First-principles data

Crystal & Space group & Method & Remark & Result \\
\hline
tetragonal Fe2Co3Ni3 & P-4m2, No. 115 & DFT-PBE & another spin order may be lower & magnetic moment 12.05 μB/formula unit \\
tetragonal La5Y4Mg & P4/mmm, No. 123 & DFT-r2SCAN & - & total magnetic moment 0.00 μB per formula unit \\
monoclinic Rb2YPaSe4 & P2/m, No. 10 & r2SCAN+rVV10 & - & total spin moment 0.00 μB/formula unit \\
orthorhombic TiCr3Mn2B4 & Amm2, No. 38 & DFT-r2SCAN & - & net magnetic moment 0.00 μB/formula unit \\
cubic Pd7Ni & Fm-3m, No. 225 & DFT (LDA) & - & net magnetic moment 2.24 μB per formula unit \\
orthorhombic MnCu5 & Cmmm, No. 65 & DFT-r2SCAN & - & net magnetic moment 4.2 μB/formula unit \\
rhombohedral Fe4Pt & R-3m, No. 166 & DFT-r2SCAN & - & total spin moment per formula unit 12.16 μB \\
monoclinic Co2TcTe4 & C2/m, No. 12 & r2SCAN+rVV10 & - & magnetic moment per formula unit 0.00 μB \\